Simulation summary

According to GGA-PBEsol, InNi$_{2}$Sc$_{2}$ (space group P4/mbm) has a cell volume (10 atoms) of 165.1 Å³.

At the GGA-PBE level, ZrAl$_{2}$PbO$_{6}$ (space group P4/mmm) shows a volume of the conventional unit cell of 104.6 Å³ and a number of formula units Z of 1.

According to GGA-PBEsol, InCaI$_{3}$ (space group Cmcm) has a unit cell volume (Z = 4) of 751.9 Å³.

At the GGA-PBEsol level, Na$_{4}$Br$_{3}$I (space group I-42m) shows a volume of the conventional unit cell of 590.8 Å³ and a number of formula units Z of 2.

According to SCAN+rVV10, Ni2Si (space group Fm-3m) has a volume of the conventional unit cell (12 atoms) of 142.4 Å³.

According to GFN1-xTB (tight binding), In3Ga2AlP6 (space group C2) has a conventional cell volume (Z = 2) of 573.5 Å³.

At the r²SCAN+rVV10 level, barium magnesium fluoride (space group Cmc2$_{1}$) shows a volume of the conventional unit cell (24 atoms) of 340.3 Å³.

According to r²SCAN+rVV10, LiKF$_{2}$ (space group I-42d) has a unit cell volume of 215.5 Å³, a number of atoms in the cell of 16 and a volume per atom of 13.47 Å³.

According to r²SCAN, NbScY$_{2}$O$_{7}$ (space group Cmcm) has a cell volume (44 atoms) of 554.8 Å³.

At the rev-vdW-DF2 level, MoPtSe$_{2}$Te$_{2}$ (space group P3m1) shows a unit-cell volume (6 atoms) of 139.6 Å³ and a volume per atom of 23.26 Å³.

According to rVV10, C$_{5}$H$_{10}$N$_{10}$O$_{2}$ (space group P-1) has a cell volume V of 547.4 Å³ and a number of atoms in the cell of 54.

According to HSE, TiHf$_{2}$Hg (space group P4/mmm) has a unit cell volume of 81.96 Å³ and a number of formula units Z of 1.

At the r²SCAN+rVV10 level, AlInTe$_{3}$ (space group Cc) shows a cell volume V (20 atoms) of 679.2 Å³ and a volume per atom of 33.96 Å³.

According to HSE, Pd$_{6}$SbTe$_{2}$ (space group I4mm) has a volume of the unit cell (Z = 2) of 342.7 Å³.

According to GGA-PBEsol, Co$_{3}$ZrHf$_{2}$ (space group P4/mmm) has a unit cell volume (6 atoms) of 91.33 Å³.

According to GGA-PBEsol, Pt$_{4}$VSi$_{5}$ (space group P3m1) has a cell volume V (Z = 1) of 159.4 Å³.

According to revPBE, CrHfC (space group P3m1) has a volume of the conventional unit cell (3 atoms) of 40.04 Å³.

According to r²SCAN, Ir$_{6}$Mn$_{6}$Ta (space group I4/mmm) has a unit cell volume (Z = 2) of 366.9 Å³ and a volume per atom of 14.11 Å³.

At the HSE level, In$_{2}$HgTe$_{4}$ (space group I-42m) shows a unit cell volume of 503.4 Å³ and a number of formula units Z of 2.

At the DFT-LDA level, zincblende indium nitride shows a unit cell volume of 122.3 Å³, a number of formula units Z of 4 and a volume per atom of 15.29 Å³.

According to r²SCAN+rVV10, (S8)3(PBr3) (space group R3m) has a unit cell volume (hexagonal axes) of 2217 Å³ and a number of atoms in the cell of 84.

According to r²SCAN, TlBF4 (space group I41/amd) has a conventional cell volume of 361.2 Å³ and a number of formula units Z of 4.

According to r²SCAN, Pb$_{2}$AgCuLu$_{2}$ (space group P3m1) has a unit cell volume of 136.0 Å³ and a number of formula units Z of 1.

At the r²SCAN+U level, Fe3SnV2(PO4)6 (space group P1) shows a unit cell volume of 438.5 Å³ and a number of formula units Z of 1.

At the DFT-LDA level, Sc$_{2}$PO (space group R-3m) shows a cell volume (hexagonal axes, 12 atoms) of 165.8 Å³.

According to DFT-LDA, PtPdW (space group Cmcm) has a unit-cell volume (12 atoms) of 174.2 Å³ and a volume per atom of 14.52 Å³.

At the PET-OMAD-S (machine-learned potential) level, Zr$_{2}$CSi (space group Pmc2$_{1}$) shows a conventional cell volume (Z = 2) of 114.5 Å³.

According to r²SCAN, In$_{4}$RhLa (space group Pmma) has a cell volume of 281.9 Å³ and a number of atoms in the cell of 12.

At the GGA-PBEsol level, BiPbRh (space group Ima2) shows a unit cell volume of 266.7 Å³ and a number of atoms in the cell of 12.

At the MACE-MPA-0 (machine-learned potential) level, Ni$_{3}$Ti$_{2}$Mg (space group P4/mmm) shows a unit cell volume (6 atoms) of 84.55 Å³.

At the DFT-LDA level, CuAgTiHf (space group P4mm) shows a volume of the unit cell of 63.34 Å³ and a number of atoms in the cell of 4.

According to r²SCAN, CrNaSe$_{2}$ (space group R-3m) has a unit cell volume (hexagonal axes, Z = 3) of 248.6 Å³.